Computed values

Cr (chromium metal) [No. 229]; PBEsol+DMFT; Sommerfeld parameter γ: 1.912 mJ/(mol K²) [experiment: Sommerfeld coefficient 1.4 mJ/(mol K²) (bcc)]